Within DFT-r2SCAN, PtIn3 (Pnma) is found to have an E above hull of 72 meV/atom, a cohesive energy Ec of 3.61 eV per atom, an electronic density of states at the Fermi level N(EF) of 0.28 per eV per atom, a γ_band of 2.64 mJ/(mol K²), a volumetric mass density of 10.38 g/cm3 and a SOC-corrected formation energy of -0.374 eV per atom. Mn2CuSn2 (Pmma) was studied in DFT-r2SCAN, where its E above hull equals 76 meV/atom, its cohesive energy Ec equals 3.37 eV per atom, its electronic density of states at the Fermi level N(EF) equals 0.41 per eV per atom, its γ_band equals 4.80 mJ/(mol K²), its volumetric mass density equals 7.71 g/cm3 and its SOC-corrected formation energy equals 0.004 eV per atom. SrRh4Si4 (P42/nmc) was studied in DFT-r2SCAN, where its E above hull equals 96 meV/atom, its cohesive energy Ec equals 5.52 eV per atom, its electronic density of states at the Fermi level N(EF) equals 0.43 per eV per atom, its γ_band equals 9.09 mJ/(mol K²) and its volumetric mass density equals 7.11 g/cm3. W3Ga (Pm-3n) was studied in DFT-PBEsol, where its lowest optical-branch frequency at the BZ center (negative for an imaginary mode) equals 115.0 1/cm, its average linear thermal expansion coefficient at room temperature equals 5.929 10⁻⁶/K, its overall Grueneisen parameter (T = 300 K) equals 1.897, its constant-pressure heat capacity at room temperature equals 96.28 J/(mol K) and its entropy at 298.15 K equals 131.92 J/(mol K).